Calculated properties

[r²SCAN] Ru2Rh2Pt (space group P-3m1) (remark: metallic, and in good metals electrons carry most of the heat): bulk over shear modulus = 1.96, longitudinal sound speed = 5.89 km/s, transverse sound speed = 3.24 km/s, mean sound speed = 3.62 km/s, Debye temperature = 447 K, minimum lattice thermal conductivity = 1.2 W/(m K)
[r²SCAN] orthorhombic Co3CuTi4 (space group Pmmm) (remark: metallic, and in good metals electrons carry most of the heat): bulk over shear modulus = 2.06, longitudinal sound speed = 6.16 km/s, transverse sound speed = 3.35 km/s, mean sound speed = 3.74 km/s, Debye temperature = 466 K, minimum lattice thermal conductivity = 1.3 W/(m K)
[r²SCAN] orthorhombic Au3InSn (space group Pmmn) (remark: metallic, and in good metals electrons carry most of the heat): bulk over shear modulus = 8.36, longitudinal sound speed = 2.78 km/s, transverse sound speed = 0.89 km/s, mean sound speed = 1.02 km/s, Debye temperature = 109 K, minimum lattice thermal conductivity = 0.33 W/(m K)
[r²SCAN] orthorhombic B2FeMn (space group Pmc21) (remark: metallic, and in good metals electrons carry most of the heat): bulk over shear modulus = 1.09, longitudinal sound speed = 8.03 km/s, transverse sound speed = 5.16 km/s, mean sound speed = 5.66 km/s, Debye temperature = 832 K, minimum lattice thermal conductivity = 2.5 W/(m K)
[r²SCAN] monoclinic CGe2La2Mn2 (space group C2/m) (remark: metallic, and in good metals electrons carry most of the heat): bulk over shear modulus = 1.46, longitudinal sound speed = 4.86 km/s, transverse sound speed = 2.90 km/s, mean sound speed = 3.21 km/s, Debye temperature = 355 K, minimum lattice thermal conductivity = 0.82 W/(m K)
[r²SCAN] monoclinic Al4O11Y4 (space group Pm): bulk over shear modulus = 1.64, longitudinal sound speed = 8.08 km/s, transverse sound speed = 4.69 km/s, mean sound speed = 5.20 km/s, Debye temperature = 704 K, minimum lattice thermal conductivity = 2.0 W/(m K)
[r2SCAN+rVV10] orthorhombic Cl3Hg2KO3S (space group Cmc21): bulk over shear modulus = 2.38, longitudinal sound speed = 2.45 km/s, transverse sound speed = 1.27 km/s, mean sound speed = 1.42 km/s, Debye temperature = 153 K, minimum lattice thermal conductivity = 0.36 W/(m K)
[r²SCAN] triclinic CaF7P (space group P-1): bulk over shear modulus = 2.58, longitudinal sound speed = 4.61 km/s, transverse sound speed = 2.33 km/s, mean sound speed = 2.61 km/s, Debye temperature = 342 K, minimum lattice thermal conductivity = 1.0 W/(m K)